DFT results

compound  space group  theory  formation energy per atom [eV atom⁻¹]
Zr2InC  R-3m  DFT-r2SCAN  -0.85
monoclinic La4Sb2PS  P2/m, #10  r2SCAN+rVV10  -1.81
La4RhO7  C2/m  DFT-r2SCAN  -3.19
monoclinic Ga3Al5O12  C2/c, #15  DFT-HSE06  -2.70